Computed values

Formula; Space group; Functional; Magnetic anisotropy field [T]; Magnetic hardness parameter; Bound on the energy product [kJ/m³]; Spin magnetisation [T]
orthorhombic RuCo6Mn5; Cmmm, #65; r2SCAN with spin–orbit coupling; 0.090; 0.15; 141; 2.06